First-principles data

| Crystal | Space group | Method | Remark | Result |
|---|---|---|---|---|
| Ru3Ge4 | R-3m, No. 166 | vdW-DF-cx | doubtful: the average over energy may be far from the value at the Fermi level itself, and can even change the other way | near-Fermi-level density of states (DOS, window half-width ≈ 0.2 eV) 0.524 states/eV per atom |
| PbFeNpO6 | P-31c, No. 163 | HSE06 hybrid DFT | - | max. abs. magnetic moment per Fe atom (within atomic spheres) 4.01 Bohr magnetons; max. abs. magnetic moment per O atom (within atomic spheres) 0.11 Bohr magnetons |
| SrLa3Al8 | P3m1, No. 156 | r2SCAN meta-GGA | - | V_zz at the Sr nucleus 0.93 ×10²¹ V/m²; (V_xx − V_yy)/V_zz at the Sr site 0.00; Sr quadrupolar coupling constant C_Q (absolute value) 6.83 MHz; highest-frequency Sr NQR line 1.14 MHz |
| layered perovskite NaLaTiO4 | - | r2SCAN meta-GGA | - | theoretical energy band gap 3.02 eV |